Computed values

Formula & Space group & Functional & Remark & Result \\
\hline
HgMoF6 & R-3m & DFT (PBEsol) & doubtful: two programs disagree under PBEsol & unit cell volume (hexagonal axes, Z = 3) 525.8 Å³ \\
tetragonal Au$_2$SrBaS$_2$H$_2$ & P4mm, tetragonal & DFT (PBEsol) & - & conventional cell volume 150.3 Å³; number of formula units Z 1 \\
high quartz (SiO$_2$) & - & DFT (PBEsol) & - & unit cell volume (Z = 3) 123.8 Å³ \\
orthorhombic CoDySi & Pnma, orthorhombic & DFT (r2SCAN) & - & unit cell volume 198.1 Å³; number of formula units Z 4 \\
BaCu2O2 & I41/amd & DFT (PBEsol) & - & conventional cell volume (Z = 4) 320.8 Å³ \\
triclinic Cr$_3$KCsS$_4$ & P1, triclinic & r2SCAN+rVV10 & - & unit cell volume 224.7 Å³; number of atoms in the cell 9; volume per atom 24.97 Å³ \\
monoclinic Ti$_4$ZrN & C2/c, monoclinic & DFT (r2SCAN) & - & unit cell volume 383.8 Å³; number of formula units Z 4 \\
tetragonal SnTiBa$_2$O$_6$ & P4/mmm, tetragonal & DFT (LDA) & - & volume of the unit cell (Z = 1) 130.7 Å³ \\
monoclinic C$_{18}$H$_8$S$_6$ & P2$_1$/c, monoclinic & r2SCAN+rVV10 & - & volume of the unit cell 788.5 Å³; number of formula units Z 2; volume per atom 12.32 Å³ \\
TiWNi3Al3 & R3m & EAM (force field) & - & conventional cell volume (hexagonal axes) 350.5 Å³; number of formula units Z 3 \\
CoPd4In & Cmmm & r2SCAN+rVV10 & - & conventional cell volume 179.6 Å³; number of formula units Z 2; volume per atom 14.96 Å³ \\
anatase-type SnO2 & I41/amd & DFT (LDA) & - & unit cell volume 159.0 Å³; number of formula units Z 4 \\
YAG (Al$_5$Y$_3$O$_{12}$) & Ia$\bar{3}$d, cubic & r2SCAN+D3 & - & unit cell volume (Z = 8) 1718 Å³; volume per atom 10.74 Å³ \\
NiAs-type VS & - & hybrid DFT (HSE06) & - & volume of the conventional unit cell 51.48 Å³; number of formula units Z 2 \\
ZrSi2C3 & Imm2 & PET-OMat-S (machine-learned potential) & - & conventional cell volume (Z = 2) 147.4 Å³; volume per atom 12.29 Å³ \\
tetragonal Ga$_3$BSb$_4$ & P$\bar{4}$m2, tetragonal & PET-MAD-S 1.6+D3(BJ) (machine-learned potential) & - & unit cell volume 203.4 Å³; number of formula units Z 1 \\